Simulation summary

CdSiP2 (I-42d) / PBEsol / cell volume V: 334.5 Å³ / number of formula units Z: 4
Pd8CdGa3 (P1) / r²SCAN+D3(BJ) / unit cell volume (Z = 1): 178.3 Å³ / volume per atom: 14.86 Å³
In3Al4As4Bi3 (R3m) / PET-OMat-S (machine-learned potential) / cell volume (hexagonal axes): 1267 Å³ / number of atoms in the cell: 42 / volume per atom: 30.17 Å³
Pt3Ag2Cu (P-3m1) / PBEsol / volume of the conventional unit cell (Z = 1): 89.30 Å³
vacancy-ordered double perovskite K2PtBr6 (Fm-3m) / PBE / unit cell volume: 1183 Å³ / number of formula units Z: 4
Ba4SbSe2Br (I4/mmm) / r2SCAN / cell volume: 629.4 Å³ / number of atoms in the cell: 16
RbSrBi (P4/nmm) / r2SCAN / unit-cell volume: 294.1 Å³ / number of atoms in the cell: 6 / volume per atom: 49.01 Å³
Nb (Im-3m) / BLYP / unit cell volume: 37.71 Å³ / number of atoms in the cell: 2
Fe7Cr6 (R-3m) / r2SCAN (remark: doubtful) / unit-cell volume (hexagonal axes): 502.1 Å³ / number of formula units Z: 3 / volume per atom: 12.87 Å³
V2CSn MAX phase (P63/mmc) / PBEsol / volume of the conventional unit cell (8 atoms): 105.0 Å³
La7ScTi8Sb8O48 (P312) / HSE06 / unit cell volume: 955.4 Å³ / number of formula units Z: 1
CaScLi2Ga2 (P-3m1) / r2SCAN / unit cell volume (Z = 1): 124.3 Å³
rocksalt gadolinium nitride / SevenNet-0 (machine-learned potential) / volume of the conventional unit cell (8 atoms): 124.9 Å³
Ta2NbC3 (Cmcm) / r2SCAN / unit cell volume: 534.2 Å³ / number of formula units Z: 8
tetragonal strontium titanate / PBEsol / unit cell volume: 235.4 Å³ / number of formula units Z: 4 / volume per atom: 11.77 Å³
Ti3GeO8 (Cm) / MACE-MPA-0+D3(BJ) (machine-learned potential) / cell volume V: 283.4 Å³ / number of formula units Z: 2 / volume per atom: 11.81 Å³
Mo2RuNi (I4/mmm) / MACE-MPA-0 (machine-learned potential) / unit cell volume: 112.8 Å³ / number of formula units Z: 2
ScPt2Ga (P63/mmc) / HSEsol / volume of the conventional unit cell (Z = 2): 133.3 Å³
B2 AlIr / PBEsol / conventional cell volume (Z = 1): 26.75 Å³
NbMoO4 (Cmmm) / PBE / volume of the conventional unit cell (Z = 2): 138.9 Å³
In2SiO5 (C2/c) / HSE06 / conventional cell volume (64 atoms): 798.1 Å³ / volume per atom: 12.47 Å³
SrBeB2C (Pnma) / r2SCAN / unit cell volume (20 atoms): 218.0 Å³
RbLiMgF4 (P4/mmm) / PBEsol / cell volume V: 104.1 Å³ / number of formula units Z: 1
La4BiS7 (P-4m2) / SevenNet-0 (machine-learned potential) / volume of the conventional unit cell (12 atoms): 295.0 Å³
zincblende mercury telluride / rSCAN / unit cell volume (8 atoms): 285.8 Å³
Sc5Sn2Bi2 (Cmce) / r2SCAN / unit cell volume: 892.4 Å³ / number of formula units Z: 4 / volume per atom: 24.79 Å³
CuCl3 (C2/m) / rVV10 / unit cell volume (Z = 4): 349.9 Å³
Mg6Pd8PbAs (P2/m) / PBEsol / unit cell volume: 255.4 Å³ / number of formula units Z: 1
ThBrF3 (Pnma) / r²SCAN+rVV10 / cell volume V (Z = 4): 332.0 Å³
TiMo3Sn2 (P-3m1) / r2SCAN / cell volume V: 103.5 Å³ / number of formula units Z: 1 / volume per atom: 17.25 Å³
FeCl2 (ferrous chloride) (C2/m) / r²SCAN+U / conventional cell volume (Z = 2): 137.4 Å³
y-yttrium disilicate / r2SCAN / unit cell volume (22 atoms): 282.7 Å³